DFT results

Q: What does r²SCAN give for VRuRhGa [F-43m]?
A: The lightness in the CIE L*a*b* color space is 80, the CIELAB a* is 1, the CIELAB yellow-blue coordinate b* is 1 and the C* is 1.

Task: estimate the r2SCAN+rVV10 result for Ba2SrAs [R3m].
Answer: shear elastic modulus 5.6 GPa, elastic modulus 14.8 GPa, negative ratio of transverse to axial strain 0.31, crystallographic density D_x 3.41 g/cm³, B 13.0 GPa and universal anisotropy 1.9

Task: estimate the r2SCAN+rVV10 result for Fm-3m Co2FeAl(110) on P63/mcm Zr5Al3C(10-10).
Answer: ideal work of separation 3.65 J m-2, shortest nearest-neighbour distance across the interface 2.39 Å and contact potential difference Φ(Co2FeAl) − Φ(Zr5Al3C) 0.126 eV

Q: What does r²SCAN give for CaY4Si3O13 [P63]?
A: The formation enthalpy is -3.58 eV/atom.

Q: What does r²SCAN give for V [Im-3m] (+2.25% uniaxial strain along [111], other dimensions held)?
A: The nearest-neighbor distance averaged over all atoms is 2.590 Å, the minimum first-shell coordination distance d_min of V is 2.590 Å and the longest center-to-vertex distance in the V coordination polyhedron is 2.642 Å.

Task: estimate the r²SCAN result for CaTaAsO6 [P-31c].
Answer: mean Ca on-site force constant 103 N/m, mean Ta on-site force constant 523 N/m, mean As on-site force constant 546 N/m and mean O on-site force constant 247 N/m

Q: What does HSE06 with spin–orbit coupling give for CB electrons in Ag2GaAlTe4 [I-4]?
A: The maximum S²σ/τ at room temperature is 3.9 ×10¹⁰ W/(m K² s), the maximum S²σ/τ at 600 K is 12 ×10¹⁰ W/(m K² s) and the maximum S²σ/τ at 900 K is 23 ×10¹⁰ W/(m K² s).

Q: What does r2SCAN with HSE06 band edges give for F at the S position in AgZn3InS5 [P1] (site 1a at 0.39 0.02 0.99, in the growth that favours it most) (remark: further charges may be stable)?
A: The midgap formation energy is 1.25 eV.

Task: estimate the HSE06 with spin–orbit coupling result for mobile holes (h⁺) in Ba2Mg3H10 [C2/m].
Answer: maximum S²σ/τ at room temperature 13 ×10¹⁰ W/(m K² s), maximum S²σ/τ at 600 K 25 ×10¹⁰ W/(m K² s) and maximum S²σ/τ at 900 K 31 ×10¹⁰ W/(m K² s)

Task: estimate the anisotropic Eliashberg theory in r2SCAN result for Zr5O2 [C2/c].
Answer: superconducting transition temperature from anisotropic Eliashberg theory in r2SCAN, including any correction for spin-orbit coupling 0.0 K

Q: What does r2SCAN shifted to the HSE06 gap give for Na2RhF6 [P42/mnm]?
A: The long-wavelength refractive index is 1.56, the electronic dielectric constant is 2.44, the n at 589 nm is 1.60, the long-wavelength birefringence is 0.015, the Δn(589 nm) is 0.017 and the absorption threshold for vertical transitions at α = 1 μm⁻¹ is 2.42 eV.

Task: estimate the r²SCAN result for Ca4InGe4 [C2/c].
Answer: shear elastic modulus 37.3 GPa, elastic modulus 89.9 GPa, negative ratio of transverse to axial strain 0.21, crystallographic density D_x 4.26 g/cm³, B 50.8 GPa and universal anisotropy 0.03

Task: estimate the r²SCAN result for LaCu2Ga5 [Immm].
Answer: La 5d PDOS at E_F (states/eV/La atom) 0.38, La 4f PDOS at E_F (states/eV/La atom) 0.13, Cu 3d PDOS at E_F (states/eV/Cu atom) 0.080, Ga 4s PDOS at E_F (states/eV/Ga atom) 0.063 and Ga 4p PDOS at E_F (states/eV/Ga atom) 0.18

Task: estimate the PBEsol result for CaNi4O8 [R-3m] (-1.5% uniaxial strain along [0001], other dimensions held).
Answer: minimum optical phonon frequency ω_min at the Γ point (imaginary modes negative) 141.7 cm⁻¹

Task: estimate the r2SCAN+U result for RbNpWO6 [Imma].
Answer: maximum spin moment within an atomic sphere 1.81 μ_B and energy of the lowest competing magnetic order relative to the lowest altermagnetic order -2.1 meV per magnetic atom

Q: What does HSE06 give for interstitial H in ordered Mg0.25Zn0.75S [I-42m]?
A: The (+1/−1) CTL above the VBM is 2.30 eV and the (+1/−1) CTL below the CBM is 1.31 eV.

Q: What does r²SCAN give for Sr3Ga2P4 [C2/c]?
A: The per-axis rms displacement of Sr atoms from equilibrium at 0 K is 0.046 Å, the per-axis rms displacement of Ga atoms from equilibrium at 0 K is 0.043 Å and the per-axis rms displacement of P atoms from equilibrium at 0 K is 0.052 Å.

Q: What does HSE06 with spin–orbit coupling give for AgAuO2 [P21/c]?
A: The 900 K intrinsic carrier concentration is 2.1e+15 cm^-3.

Task: estimate the HSE06 result for SrHf4(AsO4)6 [R-3].
Answer: calculated electronic band gap 6.48 eV

Task: estimate the r²SCAN result for a (3-2-12)-oriented Sr7Sn(BO3)6 surface [R-3].
Answer: specific surface energy 0.80 J m-2

Task: estimate the r2SCAN with HSE06 band edges result for Sb at the Ge position in Zn2Ge2As3P [C2] (in the growth that favours it most).
Answer: midgap formation energy 1.00 eV

Q: What does HISS give for Cs2FeF5 [P4/mmm]?
A: The calculated electronic band gap is 6.10 eV.

Task: estimate the r²SCAN result for double perovskite Gd2ZnTiO6 (at 600 K).
Answer: cubic force at classical thermal amplitudes (% of harmonic) 21, percent of heat-carrying phonon scattering due to four-phonon processes 15 and off-diagonal contribution to lattice thermal conductivity in percent 34

Q: What does HSE06 give for Ba2SmInSe5 [Cmc21] (remark: 4f levels left out)?
A: The calculated min. direct gap is 1.97 eV.